First-principles data

crystal & space group & system & theory & remark & result \\
\hline
Ag2In & Fd-3m & - & DFT (r2SCAN) & without LO-TO splitting & top zone-centre optical mode 235 cm⁻¹ \\
BaPt$_2$Sn$_2$ & P4/nmm & - & DFT (r2SCAN) & - & L* value 82; CIE a* -1; yellowness (b*) 16; chroma C* 16 \\
corundum-type Mg$_4$Ta$_2$O$_9$ & - & Li-on-Mg substitution (Li$_{\mathrm{Mg}}$), site 4d at 1/3 2/3 0.31 & r2SCAN with HSE06 band edges & - & 300 K emission peak width (FWHM) for capture of a CBM electron by the 0 charge state 0.79 eV \\
CdGaAsS & R3m & - & DFT (r2SCAN) & - & electron Fröhlich coupling constant 0.177; E$_b$ (electron polaron) 6.3 meV; polaron mass for electrons 0.078 mₑ; hole Fröhlich coupling constant 0.411; polaron binding energy E$_p$ (holes) 15 meV; polaronic hole mass 0.48 mₑ \\
SrCuGaAl & R3m & - & DFT (r2SCAN) & - & 3p-projected electron count per Al site in the occupied bands 2.6; band center ε_3p − E$_F$ of occupied Al states -2.84 eV \\
AgCrF$_6$ & P$\bar{1}$ & at 300 K & r2SCAN+U & - & lattice contribution to the thermal conductivity 3.1 W m-1 K-1; lattice thermal conductivity without isotope scattering 3.1 W m-1 K-1; phonon thermal conductivity for a grain size of 100 nm 2.5 W m-1 K-1; phonon thermal diffusivity D$_{ph}$ 1.2 mm²/s; C$_V$ 2.65 MJ/(m³ K); heat-capacity-weighted anharmonic phonon linewidth as a percentage of frequency 3.8 \\
TaCoGe & Pnma & negative charge carriers (e⁻) & HSE06 + SOC & - & maximum power factor divided by relaxation time at 300 K 0.75 ×10¹⁰ W/(m K² s); maximum power factor divided by relaxation time at 600 K 1.5 ×10¹⁰ W/(m K² s); maximum power factor divided by relaxation time at 900 K 1.7 ×10¹⁰ W/(m K² s) \\
Hf5Te & C2/m & - & SOGGA & - & E$_{form}$ -0.18 eV atom⁻¹ \\